Calculated properties

At the hybrid DFT (HSE06) level, As substituting for Ge in LaFe3Ge2 in P63/mmc (1 in 12) shows a density of electronic states g(E) within roughly 0.4 eV on either side of the Fermi level of 0.388 states/eV per atom, a degree of spin polarisation around E<sub>F</sub> of -14.35 %, a total magnetic moment per cell of 44.64 Bohr magnetons and a maximum spin magnetic moment on a single atom of 2.983 Bohr magnetons.
At the DFT (r2SCAN) level, MnPt4Ni4 in I4/mmm shows a density of electronic states g(E) within roughly 0.4 eV on either side of the Fermi level of 0.961 states/eV per atom, a degree of spin polarisation around E<sub>F</sub> of -42.96 % and a maximum spin magnetic moment on a single atom of 3.804 Bohr magnetons.